crystal & symmetry & case & functional & result \\
\hline
ordered Ge$_{0.25}$Si$_{0.75}$ & P$\bar{4}$m2 & Ge 3d level, reference: germanium, in space group 227 & DFT (r2SCAN) & binding energy from the valence band top 28.94 eV; binding energy shift -0.42 eV; initial state part of the shift -0.58 eV; screening part of the shift 0.15 eV \\
zinc-blende GaN & F$\bar{4}$3m & Ga 2p level, reference: gallium, in space group 64 & DFT (r2SCAN) & binding energy from the valence band top 1115.63 eV; binding energy shift -0.77 eV; initial state part of the shift -2.25 eV; screening part of the shift 1.48 eV \\
orthorhombic SrZrO$_{3}$ & Pnma & Sr 3d level, reference: strontium, in space group 225 & DFT (r2SCAN) & binding energy from the valence band top 131.06 eV; binding energy shift -3.14 eV; initial state part of the shift -4.80 eV; screening part of the shift 1.66 eV \\
CaAl$_{2}$O$_{4}$ & P2$_{1}$/c & O 1s level, reference: IrO2, in space group 136 & DFT (r2SCAN) & binding energy from the valence band top 528.30 eV; binding energy shift -1.70 eV; initial state part of the shift -4.37 eV; screening part of the shift 2.67 eV \\
KInP$_{2}$S$_{7}$ & C2 & S 2p level, reference: 2H-TaS2, in space group 194 & DFT (r2SCAN) & binding energy from the valence band top 161.11 eV; binding energy shift 0.30 eV; initial state part of the shift -0.59 eV; screening part of the shift 0.88 eV \\
RuIn$_{3}$ & P4$_{2}$/mnm & In 3d level, reference: indium, in space group 139 & DFT (r2SCAN) & binding energy from the valence band top 443.72 eV; binding energy shift -0.18 eV; initial state part of the shift -0.44 eV; screening part of the shift 0.27 eV \\
brownmillerite Ba$_{2}$In$_{2}$O$_{5}$ & - & In 3d level, reference: indium, in space group 139 & DFT (r2SCAN) & binding energy from the valence band top 443.16 eV; binding energy shift -0.74 eV; initial state part of the shift -2.32 eV; screening part of the shift 1.58 eV \\
Ba2BiCoO6 & I4/mmm & Ba 3d5/2 core level & hybrid DFT (HSE06) & binding energy from the valence band top 773.44 eV \\
Cr$_{2}$O$_{3}$ & R$\bar{3}$c & Cr 2p level, reference: chromium, in space group 229 & DFT (r2SCAN) & binding energy from the valence band top 574.66 eV; binding energy shift 0.40 eV; initial state part of the shift -1.32 eV; screening part of the shift 1.72 eV \\
BaZr4(PO4)6 & R-3 & P 2p core level, reference: CoP, in space group 62 & DFT (r2SCAN) & binding energy from the valence band top 130.88 eV; binding energy shift 1.38 eV; initial state part of the shift -1.35 eV; screening part of the shift 2.73 eV \\
Y$_{2}$WO$_{6}$ & P2/c & W 4f level, reference: tungsten, in space group 229 & DFT (r2SCAN) & binding energy from the valence band top 33.04 eV; binding energy shift 1.64 eV; initial state part of the shift 0.14 eV; screening part of the shift 1.50 eV \\
Cs2AgNbSe4 & Fddd & Se 3d core level, reference: 2H-NbSe2, in space group 194 & DFT (r2SCAN) & binding energy from the valence band top 53.06 eV; binding energy shift -0.04 eV; initial state part of the shift -0.85 eV; screening part of the shift 0.80 eV \\
Al$_{4}$CO$_{4}$ & Cmc2$_{1}$ & O 1s level, reference: IrO2, in space group 136 & DFT (r2SCAN) & binding energy from the valence band top 529.60 eV; binding energy shift -0.40 eV; initial state part of the shift -3.06 eV; screening part of the shift 2.66 eV \\
ZrSiO$_{4}$ & I4$_{1}$/amd & Si 2p level, reference: silicon, in space group 227 & DFT (r2SCAN) & binding energy from the valence band top 99.11 eV; binding energy shift 0.32 eV; initial state part of the shift -1.64 eV; screening part of the shift 1.96 eV \\
thortveitite-type In$_{2}$Si$_{2}$O$_{7}$ & - & In 3d level, reference: indium, in space group 139 & DFT (r2SCAN) & binding energy from the valence band top 442.78 eV; binding energy shift -1.12 eV; initial state part of the shift -3.20 eV; screening part of the shift 2.08 eV \\
perovskite YGaO$_{3}$ & - & Y 3d5/2 level & hybrid DFT (HSE06) & binding energy from the valence band top 153.18 eV \\
γ-MgH2 & Pbcn & Mg 2p core level, reference: magnesium, in space group 194 & DFT (r2SCAN) & binding energy from the valence band top 48.67 eV; binding energy shift -0.83 eV; initial state part of the shift -2.57 eV; screening part of the shift 1.74 eV \\
Sr$_{3}$ScRhO$_{6}$ & R$\bar{3}$c & Rh 3d level, reference: rhodium, in space group 225 & DFT (r2SCAN) & binding energy from the valence band top 308.62 eV; binding energy shift 1.42 eV; initial state part of the shift -0.41 eV; screening part of the shift 1.83 eV \\
scheelite-type HfGeO$_{4}$ & - & Hf 4f7/2 level & hybrid DFT (HSE06) & binding energy from the valence band top 13.82 eV \\
Pb$_{4}$ZrTi$_{3}$O$_{12}$ & I4mm & Zr 3d5/2 level & hybrid DFT (HSE06) & binding energy from the valence band top 178.52 eV \\
InSbSe$_{3}$ & Pnma & Se 3d level, reference: 2H-NbSe2, in space group 194 & DFT (r2SCAN) & binding energy from the valence band top 52.96 eV; binding energy shift -0.14 eV; initial state part of the shift -0.37 eV; screening part of the shift 0.23 eV \\
Sr$_{6}$Se$_{5}$S & C2/m & S 2p level, reference: 2H-TaS2, in space group 194 & DFT (r2SCAN) & binding energy from the valence band top 159.98 eV; binding energy shift -0.83 eV; initial state part of the shift -1.77 eV; screening part of the shift 0.94 eV \\
Ag2S3 & Fdd2 & S 2p core level, reference: 2H-TaS2, in space group 194 & DFT (r2SCAN) & binding energy from the valence band top 163.01 eV; binding energy shift 2.20 eV; initial state part of the shift 1.79 eV; screening part of the shift 0.41 eV \\
In$_{2}$Se$_{3}$ & P$\bar{3}$m1 & In 3d level, reference: indium, in space group 139 & DFT (r2SCAN) & binding energy from the valence band top 443.84 eV; binding energy shift -0.06 eV; initial state part of the shift -0.76 eV; screening part of the shift 0.70 eV \\